Calculated properties

Compound, Space group, Case, Method, Remark, Result
orthorhombic YCu2Sb2, "Cmcm, orthorhombic", -, r2SCAN, -, R(450 nm) 47 %; R(550 nm) 52 %; R(633 nm) 49 %; R(650 nm) 48 %
stannite CuZn2InS4, -, In-site Li, "the study of a defect (r²SCAN, along one configuration coordinate)", -, defect emission linewidth (FWHM) at T = 300 K 0.19 eV
GaInNAs, Pmn21, -2% biaxial strain in the (001) plane, HSE06, -, calculated E_g 0.0 eV
orthorhombic TiCoRhSi, "Cmmm, orthorhombic", (2+2) SL, LDA, -, calculated E_g 0.0 eV
monoclinic Hf3BSe3, "P2_1/m, monoclinic", -, PBEsol, -, θ_D from the mean sound velocity 309.9 K
P4/mmm TiAlN2(001) [rock salt (100)] on Pnma Co2Si(001), -, -, r²SCAN+rVV10, -, work of separation 3.23 J m⁻²; shortest nearest-neighbor distance across the interface 1.87 Å; contact potential difference (CPD) -3.06 eV
trigonal HfTi2SiC4, "P3m1, trigonal", -, PBEsol, without LO-TO splitting, maximum zone-center phonon frequency (no LO-TO splitting) 810 cm-1
Sr2RhPd3Sn4, P-4m2, -, r2SCAN, -, V_zz(Sr) 0.99 ×10²¹ V/m²; η_Q(Sr) 0.64; Sr quadrupolar coupling magnitude 7.27 MHz; highest pure quadrupole resonance frequency of strontium 1.17 MHz; V_zz(Rh) -1.64 ×10²¹ V/m²; η_Q(Rh) 0.00